With r2SCAN with HSE06 band edges, we obtain for an O interstitial (O$_{i}$) in yttrium orthovanadate in Cmcm, No. 63 an unpaired-electron count n$_{unp}$ at a net charge of +2 of 0.00, an unpaired-electron count n$_{unp}$ at a net charge of +1 of 1, an unpaired-electron count n$_{unp}$ at a net charge of 0 of 0.00, an unpaired-electron count n$_{unp}$ at a net charge of -1 of 1 and an unpaired-electron count n$_{unp}$ at a net charge of -2 of 0.00.
Calculations on a small electron polaron in CaBr$_{2}$·6H$_{2}$O in P321, No. 150 with r2SCAN+rVV10 (remark: no self-trapped carrier was found) yield a polaron self-trapping energy of 0.00 eV.
With HSE06 hybrid DFT, we obtain for Pd$_{6}$PtAu$_{2}$ in C2/m, No. 12 a theoretical band gap E$_{g}$ of 0.00 eV.
With HSE06 hybrid DFT, we obtain for a neutral Co-on-Si antisite defect (CoSi) in Fe$_{2}$Co$_{5}$Si in Pbam, No. 55 (32-atom cell, from the pure elements) (remark: doubtful: it includes the strain energy of another functional's geometry) a formation energy E$_{f}$ of 0.29 eV.